{"compound": "olivine-type Cd2GeO4", "space_group": "Pnma", "method": "LAK", "cell volume [Å³]": 398.4, "number of formula units Z": 4}